Simulation summary

crystal; symmetry; method; electronic density of states near the Fermi level (within about 0.2 eV) [states/eV per atom]; largest atomic spin magnetic moment [μB]; largest orbital moment magnitude on any atom [μB]
Au4MnTe4 (gold manganese telluride); I-42m; PBEsol+SOC; 0.439; 3.966; 0.019